DFT results

* Ni6Cu2C (Fm-3m): PET-OMat-S (machine-learned potential) compression modulus 198 GPa